Calculated properties

Formula, Space group, Method, Result
PtGeSeS₂, "C2/m, no. 12", r2SCAN+rVV10, energy above hull 78 meV/atom; cohesive energy 4.21 eV/atom; density 6.04 g/cm³; formation energy with spin-orbit coupling -0.387 eV/atom
Sr₂IF₃, "C2/m, no. 12", r²SCAN, energy above hull 57 meV/atom; cohesive energy 4.88 eV/atom; density 4.51 g/cm³; formation energy with spin-orbit coupling -3.631 eV/atom
FrCuO, Cmcm, r2SCAN+rVV10, energy above hull 0.0 meV/atom; density 6.41 g/cm³; formation energy with spin-orbit coupling -1.049 eV/atom
RbLaSi(CN₂)₄, "I4̄, no. 82", r²SCAN, energy above hull 23 meV/atom; cohesive energy 5.82 eV/atom; density 2.75 g/cm³
CaTiF₅, "P2₁/c, no. 14", r2SCAN+U, energy above hull 14 meV/atom; density 2.96 g/cm³
NaMgIrO₄, "Imma, no. 74", r²SCAN, energy above hull 30 meV/atom; cohesive energy 4.71 eV/atom; density 5.94 g/cm³; formation energy with spin-orbit coupling -1.678 eV/atom
V4O3F9, P1, r2SCAN+U, energy above hull 2 meV/atom; density 3.51 g/cm³
V₉O₂₂, "P2₁/m, no. 11", r2SCAN+U, energy above hull 32 meV/atom; density 3.54 g/cm³